HSE06 + SOC gives electron carriers in Y2O2(CN2) (P-3m1, No. 164) a thermopower S with 1e+18 carriers/cm³ at 600 K of -564 μV K⁻¹, a thermopower S with 1e+19 carriers/cm³ at 600 K of -367 μV K⁻¹, a thermopower S with 1e+20 carriers/cm³ at 600 K of -183 μV K⁻¹ and a thermopower S with 1e+21 carriers/cm³ at 600 K of -71 μV K⁻¹.
HSE06 + SOC gives electrons in CuZnGaSe3 (Cm) a thermopower S with 1e+18 carriers/cm³ at 600 K of -322 μV K⁻¹, a thermopower S with 1e+19 carriers/cm³ at 600 K of -146 μV K⁻¹ and a thermopower S with 1e+20 carriers/cm³ at 600 K of -61 μV K⁻¹.
HSE06 + SOC gives electron carriers in K3B6O10Cl (R3m, No. 160) a thermopower S with 1e+18 carriers/cm³ at 600 K of -503 μV K⁻¹, a thermopower S with 1e+19 carriers/cm³ at 600 K of -308 μV K⁻¹ and a thermopower S with 1e+20 carriers/cm³ at 600 K of -131 μV K⁻¹.
r²SCAN + SOC gives electron carriers in InSeF (C2/m, No. 12) a thermopower S with 1e+18 carriers/cm³ at 600 K of -408 μV K⁻¹, a thermopower S with 1e+19 carriers/cm³ at 600 K of -218 μV K⁻¹ and a thermopower S with 1e+20 carriers/cm³ at 600 K of -74 μV K⁻¹.
HSE06 + SOC predicts that electron carriers in Ba5Cd2Sb4O2 (C2/m, No. 12) has a thermopower S with 1e+18 carriers/cm³ at 600 K of -254 μV K⁻¹, a thermopower S with 1e+19 carriers/cm³ at 600 K of -323 μV K⁻¹ and a thermopower S with 1e+20 carriers/cm³ at 600 K of -143 μV K⁻¹.
r²SCAN + SOC gives electron carriers in Ag2InBSe4 (I-4, No. 82) a thermopower S with 1e+18 carriers/cm³ at 600 K of -315 μV K⁻¹, a thermopower S with 1e+19 carriers/cm³ at 600 K of -141 μV K⁻¹ and a thermopower S with 1e+20 carriers/cm³ at 600 K of -45 μV K⁻¹.
r²SCAN + SOC predicts that holes in BaNb4O11 (P6322) has a thermopower S with 1e+18 carriers/cm³ at 600 K of 796 μV K⁻¹, a thermopower S with 1e+19 carriers/cm³ at 600 K of 598 μV K⁻¹, a thermopower S with 1e+20 carriers/cm³ at 600 K of 400 μV K⁻¹ and a thermopower S with 1e+21 carriers/cm³ at 600 K of 208 μV K⁻¹.
HSE06 + SOC gives hole transport in MoO3 (Cmcm, No. 63) a thermopower S with 1e+18 carriers/cm³ at 600 K of 783 μV K⁻¹, a thermopower S with 1e+19 carriers/cm³ at 600 K of 584 μV K⁻¹, a thermopower S with 1e+20 carriers/cm³ at 600 K of 386 μV K⁻¹ and a thermopower S with 1e+21 carriers/cm³ at 600 K of 189 μV K⁻¹.
r²SCAN + SOC gives electron carriers in ScSeS (C2/m, No. 12) (remark: The undoped crystal's own electrons and holes change the coefficient by 10 μV/K or more up to 10¹⁹ per cm³ at 600 K and up to 10²⁰ at 900 K, and the second set's often at heavier doping and lower temperature too. Those values hang on the gap, and on giving electrons and holes the same relaxation time. r2SCAN usually makes a gap too narrow. HSE06 gives these bands a gap of 0.89 eV) a thermopower S with 1e+18 carriers/cm³ at 600 K of -79 μV K⁻¹, a thermopower S with 1e+19 carriers/cm³ at 600 K of -321 μV K⁻¹, a thermopower S with 1e+20 carriers/cm³ at 600 K of -196 μV K⁻¹ and a thermopower S with 1e+21 carriers/cm³ at 600 K of -65 μV K⁻¹.
HSE06 + SOC predicts that electrons in BaNb2O3(AsO4)2 (R-3m) has a thermopower S with 1e+18 carriers/cm³ at 600 K of -612 μV K⁻¹, a thermopower S with 1e+19 carriers/cm³ at 600 K of -415 μV K⁻¹, a thermopower S with 1e+20 carriers/cm³ at 600 K of -229 μV K⁻¹ and a thermopower S with 1e+21 carriers/cm³ at 600 K of -150 μV K⁻¹.
HSE06 + SOC gives electron carriers in β-BiF3 a thermopower S with 1e+18 carriers/cm³ at 600 K of -767 μV K⁻¹, a thermopower S with 1e+19 carriers/cm³ at 600 K of -569 μV K⁻¹, a thermopower S with 1e+20 carriers/cm³ at 600 K of -371 μV K⁻¹ and a thermopower S with 1e+21 carriers/cm³ at 600 K of -179 μV K⁻¹.
r²SCAN + SOC gives electron carriers in Li5ReN4 (Pmmn, No. 59) a thermopower S with 1e+18 carriers/cm³ at 600 K of -692 μV K⁻¹, a thermopower S with 1e+19 carriers/cm³ at 600 K of -494 μV K⁻¹, a thermopower S with 1e+20 carriers/cm³ at 600 K of -299 μV K⁻¹ and a thermopower S with 1e+21 carriers/cm³ at 600 K of -130 μV K⁻¹.